DFT results

## amorphous Y2O3, O vacancy, mean over sites
HSE06 results
remark: this method failed its lab check; a learned potential made the glass
(−1/−2) level relative to the valence band maximum: 4.78 eV
(−1/−2) level's depth below the conduction band minimum: 0.41 eV

## Hf2Fe3Co in No. 166
r²SCAN results
electric field gradient Vzz at Hf: -2.45 ×10²¹ V/m²
hafnium electric field gradient (EFG) asymmetry parameter: 0.00
absolute value of the nuclear quadrupole coupling constant of hafnium: 199 MHz
highest pure quadrupole resonance frequency of hafnium: 42.7 MHz
electric field gradient Vzz at Fe: -3.88 ×10²¹ V/m²
iron electric field gradient (EFG) asymmetry parameter: 0.10

## KRuIrO6 in No. 149
r²SCAN shifted to the HSE06 gap results
long-wavelength refractive index: 2.86
electronic part of the relative permittivity (εel): 8.20
589 nm refractive index: 4.52
birefringence Δn at long wavelengths: 1.042
birefringence at 589 nm: 3.139
energy at which direct absorption first reaches 1 per micrometre: 1.48 eV

## PrDyCrN4 in No. 11
r²SCAN results
average volume per atom: 14.1 Å³/atom

## Nb12VSn3 in Pmmm
r²SCAN results
remark: metallic, and in good metals electrons carry most of the heat
ratio of bulk to shear moduli (K/G): 2.66
compressional wave velocity: 5.46 km s⁻¹
transverse speed of sound: 2.73 km s⁻¹
Debye velocity: 3.07 km s⁻¹
Debye temperature (ΘD): 346 K
minimum lattice contribution to the thermal conductivity: 0.88 W m⁻¹ K⁻¹

## nickel orthosilicate in No. 227, hydrogen substitutional on oxygen (H(O)), 12.5% H
HSE06 results
remark: doubtful: two programs disagree under PBEsol
computed widest band gap in the vicinity of the Fermi level: 2.147 eV

## SrIn2As2 in No. 194
r²SCAN+D3 results
heat of formation: -0.81 eV atom⁻¹

## YTa2N4 in No. 63
r²SCAN results
bulk modulus: 268 GPa

## SrPbGeO4 in No. 19
HSE06 results
magnetization M: 0.00 μB per atom

## Sr2TaO3N in Immm
HSE06 results
computed direct band gap: 1.82 eV
computed band gap with SOC: 1.80 eV

## Sc3Np(BO3)4 in No. 146
r²SCAN+U results
energy above the ground-state hull: 0.0 meV per atom
crystal density: 4.57 g/cm3

## MgIn5Ga in No. 123
r²SCAN results
CIELAB lightness: 95
colour parameter a*: -1
b* value: 1
chroma C*: 1